Computed values

With r2SCAN meta-GGA, we obtain for Zr3Rh5 [Cmcm, #63] a volume of the unit cell of 526.4 Å³ and a number of formula units Z of 4.